Simulation summary

* CuBO₂ (space group No. 122), absolute temperature 300 K: r2SCAN meta-GGA cubic-to-harmonic force ratio in percent at classical thermal displacements 14, percent 4-phonon contribution to τ⁻¹ of heat-carrying phonons 29, Wigner coherence term as a percentage of total κL 11
* Ga₂ZnTe₄ (space group No. 121), absolute temperature 600 K: r2SCAN+rVV10 cubic-to-harmonic force ratio in percent at classical thermal displacements 27, percent 4-phonon contribution to τ⁻¹ of heat-carrying phonons 15, Wigner coherence term as a percentage of total κL 3
* Ti2Ge3Si (space group Pmma), at 600 K: r2SCAN meta-GGA cubic-to-harmonic force ratio in percent at classical thermal displacements 22, percent 4-phonon contribution to τ⁻¹ of heat-carrying phonons 8, Wigner coherence term as a percentage of total κL 4
* CuAu-I-type PtMn, absolute temperature 300 K: r2SCAN meta-GGA cubic-to-harmonic force ratio in percent at classical thermal displacements 15, percent 4-phonon contribution to τ⁻¹ of heat-carrying phonons 9, Wigner coherence term as a percentage of total κL 0.00